We ran PET-OMAD-S (machine-learned potential) on Al₂CuIr (P4/mmm) and found that its lowest zone-center optical phonon frequency (negative if imaginary) is 122.4 cm-1, its coefficient of linear expansion at 300 K averaged over the three principal axes is 12.79 ppm/°C, its mode-averaged Grüneisen parameter at T = 300 K is 2.267, its Cp at 300 K is 92.76 J/(mol K) and its standard entropy at 298.15 K is 116.68 J/(mol K).